Task: estimate the PBEsol, quasi-harmonic to first order, at constant pressure, with the electrons' part, if any result for Pb₂InDy [P4/mmm].
Answer: C_p at 300 K (PBEsol) 103.2 J/(mol K)

Experiment gives Ir (Fm-3m) a linear thermal expansion coefficient of 6.6 10⁻⁶/K (polycrystal, 291 to 373 K), a Grüneisen parameter of 1.97, a heat capacity of 25.9 J/(mol K) (fcc) and a standard entropy of 8.48 cal/(mol K) (fcc, 298 K).
Q: What does LDA give for fcc iridium (Ir)?
A: The average linear thermal expansion coefficient at 300 K is 5.871 10⁻⁶/K, the Grüneisen γ(300 K) is 2.442, the molar heat capacity at constant pressure and 300 K is 24.79 J/(mol K) and the entropy at 298.15 K is 34.56 J/(mol K).

Task: estimate the a learned potential, harmonic, on a structure that the potential relaxed and DFT didn't result for CdSb7As [P3m1].
Answer: upper-to-lower edge frequency ratio of the lowest phonon band gap (machine-learning potential, 1 if no gap) 1, E_ZP (ML potential) 17.7 meV/atom and vibrational contribution to the entropy at T = 298 K (ML potential) 421.2 J/(mol K)

Q: What does harmonic phonons (r2SCAN+U+rVV10, with PBEsol+U's Born charges) give for Sr4FeO5 [Pmmm]?
A: The ratio of upper to lower edge of the lowest phonon band gap (r2SCAN+U, 1 if no gap) is 1.21, the zero-point vibrational energy (ZPVE) calculated with r2SCAN+U is 45.3 meV/atom, the S_vib (298 K, r2SCAN+U) is 262 J/(mol K) and the vibrational heat capacity C_v at 298 K from r2SCAN+U harmonic phonons is 218 J/(mol K).